[DD-RSH-CAM] GeO in Pca21, interstitial O (remark: further charges may be stable): transition level (2−/0) above Ev = 1.95 eV, transition level (2−/0) below Ec = 1.29 eV
[r2SCAN+U] Cu2Fe2Ge4O13 in P21/m: shear modulus of elasticity = 47 GPa, elastic modulus = 122 GPa
[r2SCAN meta-GGA] CrIr2Zn2 in I4/mmm: net magnetic moment μ = 0.00 μ_B/atom
[r2SCAN with HSE06 band edges] BaCa2MgSi2O8 in P-3, barium vacancy (V_Ba) (remark: further charges may be stable): PL FWHM (300 K, electron capture, initial charge -1) = 0.81 eV
[r2SCAN+rVV10] MnCrTe3 in R-3: PDOS(EF) of manganese 3d orbitals per eV per atom of Mn = 0.13, PDOS(EF) of chromium 3d orbitals per eV per atom of Cr = 0.19, PDOS(EF) of tellurium 5s orbitals per eV per atom of Te = 0.012, PDOS(EF) of tellurium 5p orbitals per eV per atom of Te = 0.32
[r2SCAN meta-GGA] TiTa2Mn3 in P4/mmm: PDOS(EF) of titanium 3d orbitals per eV per atom of Ti = 0.19, PDOS(EF) of tantalum 5d orbitals per eV per atom of Ta = 0.14, PDOS(EF) of manganese 3d orbitals per eV per atom of Mn = 0.59
[HSE06+SOC] La2BiO5 in P2_1/c: Seebeck coefficient at zero doping and T = 300 K = -9 μV/K, Seebeck coefficient at zero doping and T = 600 K = -5 μV/K, Seebeck coefficient at zero doping and T = 900 K = -6 μV/K
[r2SCAN meta-GGA] La3Pd4Ga4 in Immm: Pd–Ga nearest-neighbor distance = 2.50 angstrom, closest Ga–Ga contact distance = 2.56 angstrom, La–Ga nearest-neighbor distance = 3.26 angstrom